First-principles data

1. Pt4Sc3Ge4 (space group Immm): r²SCAN mean interband ε″ (800–2500 nm) 15
2. Ta3GaB2 (space group P63/mmc): r²SCAN mean interband ε″ (800–2500 nm) 29
3. Ti2Ga2Al (space group Cmc21): r²SCAN mean interband ε″ (800–2500 nm) 40
4. La3SrSe4 (space group Cmmm): r2SCAN+rVV10 mean interband ε″ (800–2500 nm) 4.8
5. Al16Ni3La4 (space group P4/mmm): r²SCAN mean interband ε″ (800–2500 nm) 38
6. Li8Sm7Ge10 (space group Cmmm): r²SCAN mean interband ε″ (800–2500 nm) 20